First-principles data

| formula | system | method | remark | result | observed |
|---|---|---|---|---|---|
| cubic ZrC (100) on top of trigonal TiS2 (0001) | - | r2SCAN+rVV10 with HSE06 band edges | this method failed a lab check: a barrier's change between two metals on one substrate | n-type Schottky barrier 0.27 eV; p-type Schottky barrier 0.35 eV | - |
| cubic CoSi (110) on top of tetragonal HfO2 (100) | - | r2SCAN+rVV10 with HSE06 band edges | this method failed a lab check: a barrier's change between two metals on one substrate | n-type Schottky barrier 1.99 eV; p-type Schottky barrier 4.32 eV | - |
| Ag (111) in contact with ZnWO4 (010) | - | r2SCAN+rVV10 with HSE06 band edges | - | n-type Schottky barrier 0.714 eV | - |
| cubic HfW2 (100) on top of monoclinic Gd3BiO3 (100) | - | r2SCAN+rVV10 with HSE06 band edges | this method failed a lab check: a barrier's change between two metals on one substrate; 4f levels left out | n-type Schottky barrier 0.82 eV; p-type Schottky barrier -0.20 eV | - |
| Mg0.5Si0.5O1.29N0.14 in contact with 1L WS2 | - | r2SCAN with hybrid band edges | a learned potential made the glass; this method failed its lab check | band offset CBM(insulator) − CBM(semiconductor) 1.965 eV; band offset VBM(semiconductor) − VBM(insulator) 2.645 eV | - |
| TiS on β-Ga2O3(010) | - | r2SCAN with HSE06 band edges | this method failed its lab check | n-type Schottky barrier 0.22 eV; p-type Schottky barrier 3.96 eV | - |
| Cmcm V2B3(010) on Pnma LaYO3(100) | - | r2SCAN+rVV10 with HSE06 band edges | this method failed a lab check: a barrier's change between two metals on one substrate | n-type Schottky barrier 2.00 eV; p-type Schottky barrier 4.36 eV | - |
| body-centered tetragonal In (101) on top of rhombohedral MoS2 (0001) | - | r2SCAN+rVV10 with HSE06 band edges | this method failed a lab check: a barrier's change between two metals on one substrate | n-type Schottky barrier 0.36 eV; p-type Schottky barrier 1.05 eV | - |
| cubic ScSb (100) on top of orthorhombic Sr2In2O5 (100) | - | r2SCAN+rVV10 with HSE06 band edges | this method failed a lab check: a barrier's change between two metals on one substrate | n-type Schottky barrier 1.84 eV; p-type Schottky barrier 0.46 eV | - |
| MgGa2/In2AsP (110) interface | - | r2SCAN with HSE06 band edges | this method failed its lab check | n-type Schottky barrier 0.04 eV; p-type Schottky barrier 0.71 eV | - |
| TiNi3/c-BN (001) interface | - | r2SCAN with HSE06 band edges | this method failed its lab check | n-type Schottky barrier 3.62 eV; p-type Schottky barrier 2.16 eV | - |
| Ta (110) in contact with 4H-structured SiC (10−10) | - | r2SCAN+rVV10 with HSE06 band edges | - | n-type Schottky barrier 1.53 eV | Ta on SiC (4H): Schottky barrier for electrons = 1.1 eV ((0001) face, I-V) |
| Ga_Ge at the Al(001)/Ge(001) interface | 1.55×10¹⁴ per cm² | r2SCAN | an idealized interface; this method failed its lab check | electron SBH 0.25 eV; hole Schottky barrier height 0.10 eV | - |
| tetragonal Ta4N5 (001) on top of rock-salt MgO (100) | - | r2SCAN+rVV10 with HSE06 band edges | this method failed a lab check: a barrier's change between two metals on one substrate | n-type Schottky barrier 1.71 eV; p-type Schottky barrier 4.99 eV | - |
| tetragonal Nb3B2 (110) on top of orthorhombic YF3 (010) | - | r2SCAN+rVV10 with HSE06 band edges | this method failed a lab check: a barrier's change between two metals on one substrate | n-type Schottky barrier 3.65 eV; p-type Schottky barrier 6.67 eV | - |
| TiSi2 (001) (Fddd) on top of hexagonal MnTe (0001) | - | r2SCAN+rVV10 with HSE06 band edges | this method failed a lab check: a barrier's change between two metals on one substrate | n-type Schottky barrier 0.94 eV; p-type Schottky barrier 0.13 eV | - |
| Fd-3m YNi2(100) on Pnma Sb2S3(100) | - | r2SCAN+rVV10 with HSE06 band edges | this method failed a lab check: a barrier's change between two metals on one substrate | n-type Schottky barrier 0.541 eV; p-type Schottky barrier 1.24 eV | - |
| TiB/SiGe (110) interface | - | r2SCAN with HSE06 band edges | this method failed its lab check | n-type Schottky barrier 0.64 eV; p-type Schottky barrier 0.39 eV | - |
| In (101) in contact with MgF2 (110) | - | r2SCAN+rVV10 with HSE06 band edges | - | n-type Schottky barrier 2.47 eV | - |
| Ag3In/AlSb (001) interface | - | r2SCAN with HSE06 band edges | this method failed its lab check | n-type Schottky barrier 0.94 eV; p-type Schottky barrier 0.63 eV | - |
| LaPt5/SiGe (110) interface | - | r2SCAN with HSE06 band edges | this method failed its lab check | n-type Schottky barrier 0.77 eV; p-type Schottky barrier 0.27 eV | - |
| Y on AlN(0001) | - | r2SCAN with HSE06 band edges | this method failed its lab check | n-type Schottky barrier 1.51 eV; p-type Schottky barrier 4.09 eV | - |
| hexagonal Re (0001) on top of SiO2 (101) (P41212) | - | r2SCAN+rVV10 with HSE06 band edges | this method failed a lab check: a barrier's change between two metals on one substrate | n-type Schottky barrier 2.90 eV; p-type Schottky barrier 4.66 eV | - |
| ErS on AlGaN2(0001) | - | r2SCAN with HSE06 band edges | this method failed its lab check; 4f levels left out | n-type Schottky barrier 0.83 eV; p-type Schottky barrier 3.35 eV | - |
| Lu2O3 in contact with 4H-SiC | - | r2SCAN with hybrid band edges | a learned potential made the glass; this method failed a lab check: barrier for electrons | band offset CBM(insulator) − CBM(semiconductor) -0.023 eV | - |
| Fm-3m Au(110) on Immm CsS(011), fit 4 | - | r2SCAN+rVV10 with HSE06 band edges | this method failed a lab check: a barrier's change between two metals on one substrate | n-type Schottky barrier 1.70 eV; p-type Schottky barrier 1.00 eV | - |
| orthorhombic HfSi (001) on top of tetragonal NbO2 (101) | - | r2SCAN+rVV10 with HSE06 band edges | this method failed a lab check: a barrier's change between two metals on one substrate | n-type Schottky barrier 0.30 eV; p-type Schottky barrier 1.22 eV | - |
| Pt(111) on MgWO4(010) (wolframite structure) | - | r2SCAN+rVV10 with HSE06 band edges | - | n-type Schottky barrier 1.65 eV | - |
| tetragonal MoSi2 (001) on top of half-Heusler YNiSb (100) | - | r2SCAN+rVV10 with HSE06 band edges | this method failed a lab check: a barrier's change between two metals on one substrate | n-type Schottky barrier 0.174 eV; p-type Schottky barrier 0.227 eV | - |
| Fm-3m LaSe(100) on F-43m GaP(100) | - | r2SCAN+rVV10 with HSE06 band edges | this method failed a lab check: a barrier's change between two metals on one substrate | n-type Schottky barrier 1.11 eV; p-type Schottky barrier 1.10 eV | - |
| Ir(001) on MgO(001) (rock salt structure) | - | r2SCAN+rVV10 with HSE06 band edges | - | n-type Schottky barrier 3.90 eV | - |
| Cr3Ge/InAlAs2 (001) interface | - | r2SCAN with HSE06 band edges | this method failed its lab check | n-type Schottky barrier 0.43 eV; p-type Schottky barrier 0.93 eV | - |